- Lu3InSe6 (Fdd2): DFT-PBEsol E_f -1.44 eV per atom
- zincblende MnSe (F-43m): DFT (r2SCAN) E_f -0.94 eV per atom [lab value: MnSe (α, Fm-3m): formation enthalpy -177.9 kJ/mol (298.15 K, evaluated from high-temperature and solubility data)]